Q: What does PET-OMAD-S (machine-learned potential) give for cubic MgZrPtAg (F-43m, no. 216)?
A: The lowest optical phonon at the zone centre (negative if imaginary) is 76.54 cm⁻¹, the mean linear thermal expansion coefficient at 300 K is 12.78 10⁻⁶/K, the mean Grüneisen parameter at 300 K is 2.155, the heat capacity at constant pressure at 300 K is 97.32 J/(mol K) and the entropy at 298.15 K is 157.88 J/(mol K).

Q: What does DFT-r2SCAN give for CoAuGe2 (R-3m)?
A: The energy above hull is 144 meV/atom, the cohesive energy is 3.89 eV/atom, the states at Fermi level is 0.38 per eV per atom, the unenhanced Sommerfeld coefficient is 3.60 mJ/(mol K²), the density is 10.36 g/cm³ and the formation energy with spin-orbit coupling is 0.089 eV/atom.

Task: estimate the r²SCAN+rVV10 result for CdSnSb2 (I-42d).
Answer: vibrational entropy (50 K) 36.8 J/(mol K), vibrational entropy (100 K) 80.8 J/(mol K), vibrational entropy (200 K) 140.8 J/(mol K), vibrational entropy (298 K) 178.8 J/(mol K), vibrational entropy (600 K) 247.6 J/(mol K) and vibrational entropy (1000 K) 298.4 J/(mol K)

Q: What does DFT-r2SCAN give for cubic TaTiWMo (F-43m, no. 216)?
A: The lowest optical phonon at the zone centre (negative if imaginary) is 157.0 cm⁻¹, the mean linear thermal expansion coefficient at 300 K is 6.605 10⁻⁶/K, the mean Grüneisen parameter at 300 K is 1.743, the heat capacity at constant pressure at 300 K is 98.56 J/(mol K) and the entropy at 298.15 K is 136.28 J/(mol K).